Calculations on rhombohedral CdAlSbSe (space group R3m, rhombohedral) with DFT (LDA) yield a cell volume (hexagonal axes) of 330.5 Å³ and a number of atoms in the cell of 12.